ordered Mg0.4Cd0.2Zn0.4Te in #119
functional: r2SCAN+rVV10 and r2SCAN
Raman shift of the strongest line: 70 cm-1
percent area of the most intense Raman band: 44
scattering efficiency of the strongest Raman-active phonon: 72 ×10⁻⁹ per cm per sr
Raman scattering efficiency dS/dΩ summed over all modes: 160 ×10⁻⁹ per cm per sr
average ion-clamped dielectric constant: 6.47

KLiCd3O4 in Cm
functional: HSE
cell volume per atom: 15.3 Å^3/atom

Ta3Ir3Cu4 in #156
functional: r²SCAN
DOS within ~0.2 eV of E_F: 0.881 states/eV per atom

MgSiN2(100) (Pna21) on a SrAu2O4(100) (I41/a) substrate
functional: r2SCAN+rVV10 with HSE06 band edges
valence band offset ΔE_v (positive if lower in SrAu2O4): 1.25 eV
conduction band offset ΔE_c (positive if lower in SrAu2O4): 3.71 eV

Pd2B(010) (Pnnm)/OsSi(100) (P213) stack
functional: r2SCAN+rVV10 with HSE06 band edges
remark: this method failed a lab check: a barrier's change between two metals on one substrate
barrier height Φ_Bn: 0.73 eV
barrier height Φ_Bp: 0.06 eV

V4Ru3Pt2 in #12
functional: r²SCAN
partial DOS of V 3d states at E_F per eV and V atom: 0.94
partial DOS of Ru 4d states at E_F per eV and Ru atom: 0.52
partial DOS of Pt 5d states at E_F per eV and Pt atom: 0.29

Nb3O5 in #9
functional: PBEsol+U
square of the largest thickness-shear coupling factor k: 2.3 %
largest effective e_31 of a substrate-clamped film: 0.50 C/m²
maximum harvesting FOM (e_31,f)²/(ε_0ε_r): 1.9 GPa

BaSrSiSe4 in #11
functional: r2SCAN+rVV10
elastic tensor component C46: -3.1 GPa

amorphous Ge28Si10Se62
functional: r2SCAN+rVV10
remark: a learned potential made the glass
material density: 4.128 g/cm^3
Young's modulus: 18.327 GPa
mean coordination number ⟨r⟩: 2.720
average bond length: 2.371 Å
formation energy: -0.247 eV/atom

Ce3ZnAlS7 in P63
functional: r²SCAN
conduction-band effective mass: 32.00 mₑ

chalcopyrite BeSiAs2 in I-42d
functional: r²SCAN
remark: signs depend on the cell's orientation
r63^el: -1.18 pm/V
r41^el: -1.17 pm/V

Sr2Pd2Zn3 in #12
functional: r²SCAN
optical reflectivity R at 450 nm: 41 %
optical reflectivity R at 550 nm: 59 %
optical reflectivity R at 633 nm: 66 %
optical reflectivity R at 650 nm: 67 %

alpha-O in C2/m
functional: r2SCAN+D3(BJ)
wavenumber of the lowest-lying optical phonon at the Brillouin zone centre (negative if imaginary): 32.90 cm-1

3C-SiC, nickel replacing silicon
functional: DD-RSH-CAM
donor level (0/+) above E_v: 0.60 eV
donor level (0/+) below E_c: 1.86 eV
acceptor level (-/0) above E_v: 0.97 eV
acceptor level (-/0) below E_c: 1.49 eV
double acceptor level (2-/-) above E_v: 2.07 eV
double acceptor level (2-/-) below E_c: 0.39 eV

Ba5Bi2O10 in #9
functional: r²SCAN
remark: signs depend on the cell's orientation
r42^ion: 1.50 pm/V
r51^ion: -1.36 pm/V
r53^ion: 1.91 pm/V
r31^ion: 1.89 pm/V
r11^ion: -0.65 pm/V
r62^ion: -1.81 pm/V

TiV2C in #63
functional: HSE
B_0: 240 GPa

In2(CN2)3 in R-3c, Sn on In's site, in equilibrium with the phases into which the crystal would decompose
functional: r2SCAN with HSE06 band edges
energy of formation for net charge +1 with the electron chemical potential at the VBM: -1.27 eV
energy of formation for net charge -1 with the electron chemical potential at the VBM: 4.03 eV

Na2YbMoO4(PO4) in Ibca
functional: r²SCAN
opposite-spin valence band edge below the VBM: 0.35 eV
CBM offset between the two spin channels: 3.14 eV

BaMg2RuGa in #123
functional: r²SCAN
remark: metallic, and in good metals electrons carry most of the heat
ratio of bulk to shear moduli (K/G): 2.09
longitudinal wave velocity: 4.39 km/s
transverse speed of sound: 2.37 km/s
average sound speed v_avg: 2.65 km/s
θ_Debye: 269 K
lower limit of lattice thermal conductivity: 0.59 W m-1 K-1

CaPdAl3 in #62
functional: r²SCAN
elastic tensor component C11: 136 GPa
elastic tensor component C12: 44.3 GPa
elastic tensor component C13: 52.3 GPa
elastic tensor component C22: 132 GPa
elastic tensor component C23: 59.3 GPa
elastic tensor component C33: 137 GPa

CsSbF4 in Pbam
functional: HSE
calculated energy band gap: 5.84 eV

GaV2O4 in #13
functional: r2SCAN+U+rVV10
ΔH_f: -2.34 eV/atom

ordered PbS0.75Te0.25 in #12
functional: rSCAN
calculated energy band gap: 0.81 eV

YRh2Zn3 in #191
functional: r²SCAN
remark: metallic, and in good metals electrons carry most of the heat
κ_e (Wiedemann–Franz, 300 K): 45 W m-1 K-1
ratio of bulk to shear moduli (K/G): 2.73
longitudinal wave velocity: 4.87 km/s
transverse speed of sound: 2.42 km/s
average sound speed v_avg: 2.71 km/s
θ_Debye: 317 K
lower limit of lattice thermal conductivity: 0.83 W m-1 K-1